Computed values

According to HSE06, ScSbTe in P4/nmm has a volume of the conventional unit cell of 150.9 Å³ and a number of atoms in the cell of 6.
At the LDA level, GeBi2Se2Te2 in R3m shows a unit-cell volume (hexagonal axes, 21 atoms) of 593.5 Å³.
According to HSE06, CaAl2SiO6 in Cc has a unit cell volume (Z = 4) of 422.6 Å³ and a volume per atom of 10.56 Å³.
At the r2SCAN level, CuAu-I-type MnPd (remark: not the ground state) shows a unit cell volume of 30.09 Å³ and a number of atoms in the cell of 2.
According to r2SCAN, SrPdH3 in Pm-3m has a unit cell volume of 55.95 Å³ and a number of formula units Z of 1.
According to PET-OMAD-S (machine-learned potential), Hf2InN in R3m has a conventional cell volume (hexagonal axes, Z = 3) of 197.5 Å³ and a volume per atom of 16.46 Å³.
According to r2SCAN, In3Ga4N3As4 in R3m has a cell volume V (hexagonal axes, 42 atoms) of 826.9 Å³ and a volume per atom of 19.69 Å³.
According to r2SCAN, Ag2AlBSe4 in I-4 has a unit cell volume of 349.0 Å³ and a number of formula units Z of 2.
At the r²SCANh level, ZrSiS in P4/nmm shows a unit cell volume (6 atoms) of 101.9 Å³.
At the r2SCAN level, Cs2TeO4 in Pnma shows a volume of the unit cell (Z = 4) of 668.9 Å³.
According to r2SCAN, Zr2OsPtSb2 in I-42d has a volume of the unit cell of 514.1 Å³, a number of formula units Z of 4 and a volume per atom of 21.42 Å³.
At the r2SCAN level, SrFeRuGe2 in I-4m2 shows a unit cell volume of 187.5 Å³ and a number of formula units Z of 2.